First-principles data

When tetragonal MgGa₂SiN₄(102) surface in I-42m (terminated by MgGa₂SiN₄ over MgGa₂SiN₄, from the bulk band edges) is calculated with HSE, the surface electron affinity is 2.39 eV.